First-principles data

Compound; Space group; Theory; Total magnetic moment per formula unit [μB]
Mn₅Ge₃ (manganese germanide); P6₃/mcm; r2SCAN; 15.35